First-principles data

r²SCAN+rVV10 with HSE06 band edges predicts that Fm-3m NaBr(110) on Pmc21 ScAlN2(010) [wurtzite (10-10)] has a valence offset (film less substrate) of -2.75 eV and a conduction offset (film less substrate) of -1.62 eV. HSE gives the Y self-interstitial (Y_i) in BaY2O4 (barium yttrium oxide) (Pnma) (remark: further charges may be stable) a transition level above valence band (+3/+2) of 4.43 eV, a transition level below conduction band (+3/+2) of 0.42 eV, a transition level above valence band (+2/+1) of 4.47 eV and a transition level below conduction band (+2/+1) of 0.37 eV. r²SCAN+rVV10 gives LiHg2GaCl4 (lithium mercury gallium chloride) (Fddd) an energy of formation of -1.1 eV per atom. r²SCAN gives Sr3BCNCl2 (Pnma) an electron mass (along b) of 0.44 m_e, an electron mass (along a) of 0.74 m_e and an electron mass (along c) of 0.87 m_e. r²SCAN+rVV10 with HSE06 band edges gives F on the Se site (F_Se) in TeSe2 (R-3m) (under the most favorable growth conditions for the defect) a formation energy with Fermi level in mid gap of 0.35 eV. r²SCAN predicts that the Se–Ta complex (Se_S–Ta_Mo) in molybdenite (MoS2) (P63/mmc) has a binding energy (positive if they attract) (Se_S(0) + Ta_Mo(-1) → Se_S–Ta_Mo(-1)) of -0.06 eV. r²SCAN predicts that intermetallic Nb4W3Rh (Pmmm) has a mean Bader charge (Nb) of 0.83 e, a mean Bader charge (W) of -0.69 e and a mean Bader charge (Rh) of -1.26 e. r²SCAN predicts that intermetallic Ba3Pt4Ga2 (C2/m) has a field gradient Vzz (Ga) of 6.86 ×10²¹ V/m², a field gradient's asymmetry (Ga) of 0.11, a quadrupole coupling size (Ga) of 28.4 MHz and a highest NQR line (Ga) of 14.2 MHz. r²SCAN+rVV10 predicts that the tetragonal NbAs(001)/L21 Co2FeAl(111) interface has a shortest distance across of 2.38 Å. r²SCAN gives CsBeAsO4 (Pna21) an elastic constant (C11) of 95.7 GPa, an elastic constant (C12) of 53.1 GPa, an elastic constant (C13) of 43.9 GPa, an elastic constant (C22) of 85.3 GPa, an elastic constant (C23) of 19.0 GPa and an elastic constant (C33) of 100 GPa. r²SCAN with HSE06 band edges predicts that Si on the N site (Si_N) in β-TaON (under the most favorable growth conditions for the defect) has a formation energy with Fermi level at valence band top (charge 0) of 6.98 eV. r²SCAN gives intermetallic ScFe6In6 (Immm) a mean Bader basin volume (Sc) of 12.6 Å³, a mean Bader basin volume (Fe) of 14.2 Å³ and a mean Bader basin volume (In) of 20.9 Å³. r²SCAN predicts that Pb4La3BiO14 (C2) has an electrons per atom (filled shells, O 2p) of 4.9 and a band centre from the valence band top (filled shells, O 2p) of -1.84 eV. PET-MAD-S 1.6 (machine-learned potential) gives SrCd3O4 (strontium cadmium oxide) (Pm-3m) a lowest optical phonon at the zone centre (negative if imaginary) of 97.42 cm⁻¹. r²SCAN+rVV10 predicts that Fm-3m YP(100) on Pbcn W2C(101) has a work of separation of 2.41 J/m², a shortest distance across of 2.34 Å and a contact potential of -0.34 eV. r²SCAN+rVV10 gives C12H18N2O2 (C2/c) an electrons per atom (filled shells, N 2p) of 3.1 and a band centre from the valence band top (filled shells, N 2p) of -4.56 eV. r²SCAN+rVV10 predicts that BaPd2P (barium palladium phosphide) (I41/amd) has a mean Bader charge (Ba) of 1.41 e, a mean Bader charge (Pd) of -0.44 e and a mean Bader charge (P) of -0.52 e. r²SCAN predicts that a random alloy of ZnO0.929Se0.071 (P63mc) has a volume of 12 Å³ per atom. r²SCAN gives Au2In3 (P63/mmc) a permittivity at 633 nm (ε1) of -22 and a permittivity at 633 nm (ε2) of 31. r²SCAN gives Ag3GeF7 (Cm) (remark: signs depend on the cell's orientation) an electrons' part of the Pockels coefficient (r31) of 2.23 pm/V, an electrons' part of the Pockels coefficient (r33) of -3.86 pm/V, an electrons' part of the Pockels coefficient (r13) of -1.71 pm/V, an electrons' part of the Pockels coefficient (r51) of -1.63 pm/V, an electrons' part of the Pockels coefficient (r53) of 2.33 pm/V and an electrons' part of the Pockels coefficient (r23) of 0.92 pm/V. r²SCAN+rVV10 gives C3H7MgNO7 (P212121) a theoretical least direct gap of 5.29 eV. r²SCAN gives intermetallic MgAgAl3 (P21/m) a volume of 18 Å³ per atom. r²SCAN predicts that Sc3ZrSi8 (scandium zirconium silicide) (Pmm2) has an elastic constant (C11) of 254 GPa, an elastic constant (C12) of 76.6 GPa, an elastic constant (C13) of 42.5 GPa, an elastic constant (C22) of 198 GPa, an elastic constant (C23) of 71.1 GPa and an elastic constant (C33) of 122 GPa. r²SCAN+rVV10 gives RbKPdCl4 (rubidium potassium palladium chloride) (Pmmm) a nearest neighbours (Pd–Cl) of 2.32 Å, a nearest neighbours (K–Cl) of 3.20 Å and a nearest neighbours (Rb–Cl) of 3.30 Å. r²SCAN+U shifted to the HSE06 gap predicts that Li4ZnFeO6 (C2) has a theoretical onset above band gap of 0.04 eV, an onset of direct absorption at 10 per μm of 1.22 eV, a direct absorption at 589 nm of 24 per μm and an efficiency of an ideal solar cell 0.5 μm thick by direct absorption of 31.8 %. Experiment gives Sn (I41/amd) a shear modulus of 20 GPa, a Young's modulus of 55 GPa (298 K), a Poisson's ratio of 0.33 (293 K, annealed) and a bulk modulus of 52.9 GPa. Experiment gives Sn (white tin (β, body-centred tetragonal), I41/amd) a density of 7.3 g/cm³. r²SCAN predicts that Sn (Pm-3m) has a shear modulus of 16.2 GPa, a Young's modulus of 44.0 GPa, a Poisson ratio of 0.36, a density of 6.91 g/cm³, a hydrostatic bulk modulus of 53.4 GPa and a universal anisotropy index of 8.7. GW (G₀W₀@PBE) gives BaPd2S4 (P21/m) (+1.6% biaxial strain in the (001) plane, other dimensions held) a theoretical band gap of 1.6 eV. r²SCAN + spin-orbit coupling predicts that intermetallic ZrFeIn5 (P4/mmm) has a magnetic anisotropy constant of -1.16 MJ/m³ and a magnetic anisotropy energy of -1.1 meV per magnetic atom. r²SCAN gives intermetallic Sc2Rh4Ga3 (C2/m) a nearest neighbours (Ga–Ga) of 2.50 Å, a nearest neighbours (Rh–Ga) of 2.54 Å and a nearest neighbours (Sc–Rh) of 2.64 Å. r²SCAN gives SrPdGeN (P4/nmm) a mean Bader charge (Sr) of 1.49 e, a mean Bader charge (Pd) of -0.43 e, a mean Bader charge (Ge) of 0.65 e and a mean Bader charge (N) of -1.71 e. r²SCAN0 predicts that Mg2STe (I-42d) (at 2 GPa) has a theoretical band gap of 4.5 eV. r²SCAN gives Sn on the Al site (Sn_Al) in ScAl2N3 (scandium aluminum nitride) (I-4m2) (site fraction 1/10) a theoretical widest gap near the Fermi level of 2.788 eV and a theoretical gap between filled and empty levels of 0.000 eV.